Computed values

[r2SCAN meta-GGA] Ca6SiO8 [Fm-3m]: formation energy from the elements = -3.11 eV per atom
[r2SCAN meta-GGA] AuGa [Pnma, no. 62]: formation energy from the elements = -0.22 eV per atom
[r2SCAN+U] CoMn4O8 [R-3m]: formation energy from the elements = -1.78 eV per atom
[r2SCAN+rVV10] Ba6PtSb2N [P2_1/c, no. 14]: formation energy from the elements = -0.99 eV per atom
[r2SCAN meta-GGA] Ca5O4S [R-3m]: formation energy from the elements = -2.97 eV per atom
[r2SCAN meta-GGA] Ti3BBi [Cmcm, no. 63]: formation energy from the elements = -0.42 eV per atom
[DFT (PBEsol)] ordered Cd0.75Zn0.25Te [Pmc2_1, no. 26]: formation energy from the elements = -0.38 eV per atom
[r2SCAN meta-GGA] UPt5 [F-43m]: formation energy from the elements = -0.63 eV per atom